Computed values

Co8NiPd (P3m1) / PET-OMat-S (machine-learned potential) / single-crystal elastic constant C44 73.86 GPa / Poisson's ratio (Hill) 0.271 / polycrystalline longitudinal elastic wave velocity v_l 5.519 km s⁻¹ / transverse elastic wave velocity in the polycrystal 3.093 km s⁻¹ / Debye temperature derived from elastic moduli 455.9 K
CaPt3P (P4mm) / PET-MAD-S 1.6 (machine-learned potential) / single-crystal elastic constant C44 59.25 GPa / Poisson's ratio (Hill) 0.318 / polycrystalline longitudinal elastic wave velocity v_l 4.266 km s⁻¹ / transverse elastic wave velocity in the polycrystal 2.204 km s⁻¹ / Debye temperature derived from elastic moduli 282.8 K
BaPtTe (P6_3/mmc) / PET-OMAD-S (machine-learned potential) / single-crystal elastic constant C44 26.31 GPa / Poisson's ratio (Hill) 0.311 / polycrystalline longitudinal elastic wave velocity v_l 3.324 km s⁻¹ / transverse elastic wave velocity in the polycrystal 1.742 km s⁻¹ / Debye temperature derived from elastic moduli 190.6 K
Ta4Mn (I4/m) / MACE-MPA-0 (machine-learned potential) / single-crystal elastic constant C44 70.16 GPa / Poisson's ratio (Hill) 0.368 / polycrystalline longitudinal elastic wave velocity v_l 4.596 km s⁻¹ / transverse elastic wave velocity in the polycrystal 2.102 km s⁻¹ / Debye temperature derived from elastic moduli 276.2 K
Eu3MgPt4 (P4/mmm) / PET-OMat-S (machine-learned potential) / single-crystal elastic constant C44 32.01 GPa / Poisson's ratio (Hill) 0.359 / polycrystalline longitudinal elastic wave velocity v_l 3.041 km s⁻¹ / transverse elastic wave velocity in the polycrystal 1.425 km s⁻¹ / Debye temperature derived from elastic moduli 172.1 K
Ru12Al2Ga (I4/m) / PET-OMat-S (machine-learned potential) / single-crystal elastic constant C44 103.4 GPa / maximum phonon frequency at Γ (simulation cell) 290.7 cm^-1 / energy of mixing ΔE_mix (reference states: Ru4Ga and Ru4Al, both in space group I4/m) -0.844 meV/atom / Poisson's ratio (Hill) 0.339 / polycrystalline longitudinal elastic wave velocity v_l 5.873 km s⁻¹ / transverse elastic wave velocity in the polycrystal 2.902 km s⁻¹
ordered W2.5Mo0.5Si (P-4m2) / PET-MAD-S 1.6 (machine-learned potential) / single-crystal elastic constant C44 129.3 GPa / Poisson's ratio (Hill) 0.244 / polycrystalline longitudinal elastic wave velocity v_l 5.463 km s⁻¹ / transverse elastic wave velocity in the polycrystal 3.179 km s⁻¹ / Debye temperature derived from elastic moduli 427.8 K
CuCo4 (I4/m) / PET-OMat-S (machine-learned potential) / single-crystal elastic constant C44 121.0 GPa / Poisson's ratio (Hill) 0.309 / polycrystalline longitudinal elastic wave velocity v_l 5.605 km s⁻¹ / transverse elastic wave velocity in the polycrystal 2.945 km s⁻¹ / Debye temperature derived from elastic moduli 440.5 K
LaZrAs (P4/nmm) / PET-MAD-S 1.6 (machine-learned potential) / single-crystal elastic constant C44 33.81 GPa / Poisson's ratio (Hill) 0.290 / polycrystalline longitudinal elastic wave velocity v_l 3.885 km s⁻¹ / transverse elastic wave velocity in the polycrystal 2.111 km s⁻¹ / Debye temperature derived from elastic moduli 240.9 K
Y2Co2In (P4/mbm) / PET-OMat-S (machine-learned potential) / single-crystal elastic constant C44 48.00 GPa / Poisson's ratio (Hill) 0.295 / polycrystalline longitudinal elastic wave velocity v_l 4.285 km s⁻¹ / transverse elastic wave velocity in the polycrystal 2.312 km s⁻¹ / Debye temperature derived from elastic moduli 283.1 K
Rh2Ge (P-62m) / PET-OMAD-S (machine-learned potential) / single-crystal elastic constant C44 85.97 GPa / Poisson's ratio (Hill) 0.376 / polycrystalline longitudinal elastic wave velocity v_l 5.217 km s⁻¹ / transverse elastic wave velocity in the polycrystal 2.328 km s⁻¹ / Debye temperature derived from elastic moduli 324.0 K
SrTlO6Cl (P312) / r²SCAN / single-crystal elastic constant C44 33.19 GPa / Poisson's ratio (Hill) 0.333 / polycrystalline longitudinal elastic wave velocity v_l 4.866 km s⁻¹ / transverse elastic wave velocity in the polycrystal 2.436 km s⁻¹ / Debye temperature derived from elastic moduli 339.2 K
Hf2Ni2Au (P4/mbm) / SevenNet-l3i5 (machine-learned potential) / single-crystal elastic constant C44 46.26 GPa / Poisson's ratio (Hill) 0.370 / polycrystalline longitudinal elastic wave velocity v_l 4.021 km s⁻¹ / transverse elastic wave velocity in the polycrystal 1.824 km s⁻¹ / Debye temperature derived from elastic moduli 241.9 K
CaAuZn3 (I4mm) / PET-OMAD-S (machine-learned potential) / single-crystal elastic constant C44 25.25 GPa / Poisson's ratio (Hill) 0.384 / polycrystalline longitudinal elastic wave velocity v_l 3.438 km s⁻¹ / transverse elastic wave velocity in the polycrystal 1.494 km s⁻¹ / Debye temperature derived from elastic moduli 189.2 K
Cs2CaCdP2 (P-4m2) / PET-OMAD-S (machine-learned potential) / single-crystal elastic constant C44 11.29 GPa / Poisson's ratio (Hill) 0.243 / polycrystalline longitudinal elastic wave velocity v_l 3.153 km s⁻¹ / transverse elastic wave velocity in the polycrystal 1.836 km s⁻¹ / Debye temperature derived from elastic moduli 194.5 K
VNiAs (P-62m) / PBEsol / single-crystal elastic constant C44 96.58 GPa / Poisson's ratio (Hill) 0.319 / polycrystalline longitudinal elastic wave velocity v_l 6.195 km s⁻¹ / transverse elastic wave velocity in the polycrystal 3.191 km s⁻¹ / Debye temperature derived from elastic moduli 457.5 K
W3TaSi8 (P4/mmm) / PET-OMAD-S (machine-learned potential) / single-crystal elastic constant C44 163.6 GPa / Poisson's ratio (Hill) 0.197 / polycrystalline longitudinal elastic wave velocity v_l 6.502 km s⁻¹ / transverse elastic wave velocity in the polycrystal 3.993 km s⁻¹ / Debye temperature derived from elastic moduli 549.4 K
TiMnRhSi (F-43m) / HSEsol / single-crystal elastic constant C44 155.4 GPa / Poisson's ratio (Hill) 0.246 / polycrystalline longitudinal elastic wave velocity v_l 7.690 km s⁻¹ / transverse elastic wave velocity in the polycrystal 4.465 km s⁻¹ / Debye temperature derived from elastic moduli 641.0 K
LuSeH (P-6m2) / PBEsol / single-crystal elastic constant C44 80.09 GPa / Poisson's ratio (Hill) 0.183 / polycrystalline longitudinal elastic wave velocity v_l 4.564 km s⁻¹ / transverse elastic wave velocity in the polycrystal 2.843 km s⁻¹ / Debye temperature derived from elastic moduli 378.5 K
VTi2Si2C5 (P3m1) / MACE-MPA-0 (machine-learned potential) / single-crystal elastic constant C44 50.48 GPa / Poisson's ratio (Hill) 0.306 / polycrystalline longitudinal elastic wave velocity v_l 7.955 km s⁻¹ / transverse elastic wave velocity in the polycrystal 4.203 km s⁻¹ / Debye temperature derived from elastic moduli 615.7 K
Ta2MoMn (Fm-3m) / PBEsol / single-crystal elastic constant C44 87.15 GPa / Poisson's ratio (Hill) 0.311 / polycrystalline longitudinal elastic wave velocity v_l 5.280 km s⁻¹ / transverse elastic wave velocity in the polycrystal 2.765 km s⁻¹ / Debye temperature derived from elastic moduli 372.1 K
Ti2CSb (P6_3/mmc) / PET-OMat-S (machine-learned potential) / single-crystal elastic constant C44 85.05 GPa / Poisson's ratio (Hill) 0.269 / polycrystalline longitudinal elastic wave velocity v_l 5.929 km s⁻¹ / transverse elastic wave velocity in the polycrystal 3.333 km s⁻¹ / Debye temperature derived from elastic moduli 446.7 K
Y3FeInS7 (P6_3) / PET-OMat-S (machine-learned potential) / single-crystal elastic constant C44 27.39 GPa / Poisson's ratio (Hill) 0.296 / polycrystalline longitudinal elastic wave velocity v_l 4.852 km s⁻¹ / transverse elastic wave velocity in the polycrystal 2.612 km s⁻¹ / Debye temperature derived from elastic moduli 314.9 K
AuNi7 (Fm-3m) / PBEsol / single-crystal elastic constant C44 128.0 GPa / highest spin moment of any atom 0.688 Bohr magnetons / Poisson's ratio (Hill) 0.315 / polycrystalline longitudinal elastic wave velocity v_l 5.539 km s⁻¹ / transverse elastic wave velocity in the polycrystal 2.876 km s⁻¹ / Debye temperature derived from elastic moduli 427.3 K
Fe3InCd2 (P4/mmm) / SevenNet-l3i5 (machine-learned potential) / single-crystal elastic constant C44 75.24 GPa / Poisson's ratio (Hill) 0.355 / polycrystalline longitudinal elastic wave velocity v_l 4.697 km s⁻¹ / transverse elastic wave velocity in the polycrystal 2.227 km s⁻¹ / Debye temperature derived from elastic moduli 296.2 K
LuCr2AlO6 (R3) / PBEsol / single-crystal elastic constant C44 114.2 GPa / highest spin moment of any atom 2.529 Bohr magnetons / Poisson's ratio (Hill) 0.301 / polycrystalline longitudinal elastic wave velocity v_l 7.175 km s⁻¹ / transverse elastic wave velocity in the polycrystal 3.825 km s⁻¹ / Debye temperature derived from elastic moduli 588.0 K
Zr4C2PO (R-3m) / SevenNet-l3i5 (machine-learned potential) / single-crystal elastic constant C44 71.03 GPa / Poisson's ratio (Hill) 0.336 / polycrystalline longitudinal elastic wave velocity v_l 6.805 km s⁻¹ / transverse elastic wave velocity in the polycrystal 3.383 km s⁻¹ / Debye temperature derived from elastic moduli 464.3 K
MnFeNi6 (P4/mmm) / PET-OMat-S (machine-learned potential) / single-crystal elastic constant C44 134.3 GPa / Poisson's ratio (Hill) 0.268 / polycrystalline longitudinal elastic wave velocity v_l 5.845 km s⁻¹ / transverse elastic wave velocity in the polycrystal 3.290 km s⁻¹ / Debye temperature derived from elastic moduli 487.7 K
Nb2Mn (P-3m1) / PET-OMat-S (machine-learned potential) / single-crystal elastic constant C44 75.18 GPa / Poisson's ratio (Hill) 0.359 / polycrystalline longitudinal elastic wave velocity v_l 5.610 km s⁻¹ / transverse elastic wave velocity in the polycrystal 2.630 km s⁻¹ / Debye temperature derived from elastic moduli 351.4 K
elemental sodium (Im-3m) / rev-vdW-DF2 (remark: from a calculation that gave no moduli) / single-crystal elastic constant C44 5.9 GPa / single-crystal elastic constant C66 5.9 GPa; vs observed: C44 = 4.2 GPa (bcc)
RbMgCrCl6 (P312) / PET-OMat-S (machine-learned potential) / single-crystal elastic constant C44 6.54 GPa / Poisson's ratio (Hill) 0.293 / polycrystalline longitudinal elastic wave velocity v_l 3.528 km s⁻¹ / transverse elastic wave velocity in the polycrystal 1.910 km s⁻¹ / Debye temperature derived from elastic moduli 206.3 K
BaInGaTe4 (P-42m) / MACE-MPA-0 (machine-learned potential) / single-crystal elastic constant C44 12.98 GPa / Poisson's ratio (Hill) 0.222 / polycrystalline longitudinal elastic wave velocity v_l 2.553 km s⁻¹ / transverse elastic wave velocity in the polycrystal 1.527 km s⁻¹ / Debye temperature derived from elastic moduli 148.9 K